Calculations on MoSi2-type PdTi$_2$ with EAM (force field) yield a cell volume V of 103.0 Å³ and a number of formula units Z of 2.
With GGA-PBE, we obtain for beta-NaS [P6$_3$/mmc] a cell volume V of 180.8 Å³, a number of atoms in the cell of 8 and a volume per atom of 22.60 Å³.
Calculations on InMg$_2$Li$_2$ [R$\bar{3}$m] with r2SCAN meta-GGA yield a cell volume V (hexagonal axes) of 304.8 Å³ and a number of atoms in the cell of 15.
Calculations on W$_2$V$_2$Nb [R$\bar{3}$m] with r2SCAN meta-GGA yield a cell volume V (hexagonal axes) of 228.9 Å³ and a number of formula units Z of 3.
With HSE06 hybrid DFT, we obtain for W$_2$Sc$_3$Se [Immm] a cell volume V of 235.6 Å³ and a number of formula units Z of 2.
With GFN1-xTB (tight binding), we obtain for Ga$_5$InP$_3$SbAs$_2$ [Pm] a cell volume V (Z = 1) of 289.9 Å³ and a volume per atom of 24.16 Å³.
With r2SCAN+U+rVV10, we obtain for CoOF$_3$ [C2/m] a cell volume V of 233.6 Å³ and a number of atoms in the cell of 20.
Calculations on Hf$_2$CSe [R3m] with r2SCAN meta-GGA yield a cell volume V (hexagonal axes, 12 atoms) of 189.8 Å³.
With GGA-PBEsol, we obtain for hexagonal GeO$_2$ a cell volume V (9 atoms) of 122.7 Å³ and a volume per atom of 13.64 Å³.
Calculations on Ca$_2$CdMgO$_4$ [R3m] with GGA-PBEsol yield a cell volume V (hexagonal axes) of 376.3 Å³, a number of atoms in the cell of 24 and a volume per atom of 15.68 Å³.
Calculations on IrRu$_3$V$_2$ [P2/m] with r2SCAN meta-GGA yield a cell volume V of 81.12 Å³ and a number of formula units Z of 1.
Calculations on RhSrO$_6$I [P312] with r2SCAN meta-GGA yield a cell volume V of 126.5 Å³ and a number of atoms in the cell of 9.
With EAM (force field), we obtain for Al$_2$Au$_2$Co [I4/mmm] a cell volume V of 157.9 Å³, a number of formula units Z of 2 and a volume per atom of 15.79 Å³.
Calculations on SnRhZrNa [F$\bar{4}$3m] with GGA-PBEsol yield a cell volume V (16 atoms) of 283.4 Å³ and a volume per atom of 17.71 Å³.
With PBE+D3(BJ), we obtain for Nb$_4$SSe$_7$ [P3m1] a cell volume V of 245.5 Å³ and a number of formula units Z of 1.
Calculations on trigonal HfTaS3Se [P3m1] with rVV10 yield a cell volume V (6 atoms) of 132.0 Å³.
With PET-OMat-S (machine-learned potential), we obtain for La2YNi [P4mm] a cell volume V (Z = 1) of 112.7 Å³.
With LAK, we obtain for B$_2$CS [I$\bar{4}$2d] a cell volume V (16 atoms) of 142.8 Å³.
With r2SCAN meta-GGA, we obtain for Pd$_{13}$Ni$_3$Te$_2$ [C2/m] a cell volume V (Z = 2) of 545.8 Å³.
With r2SCAN meta-GGA, we obtain for Cu$_2$Ca$_2$PAs [P$\bar{6}$m2] a cell volume V of 114.5 Å³ and a number of atoms in the cell of 6.
Calculations on NaLuTe2 [R-3m] with GGA-PBEsol yield a cell volume V (hexagonal axes, 12 atoms) of 356.2 Å³.
With r2SCAN+rVV10, we obtain for HfSc$_5$Sb$_6$ [C2/m] a cell volume V (Z = 2) of 597.1 Å³.
With PET-OMAD-S (machine-learned potential), we obtain for Mo2Ni [I4/mcm] a cell volume V of 165.1 Å³ and a number of formula units Z of 4.
With PET-OMat-S (machine-learned potential), we obtain for BiSc$_4$Sb$_3$Se$_4$ [I4mm] a cell volume V (Z = 2) of 593.4 Å³.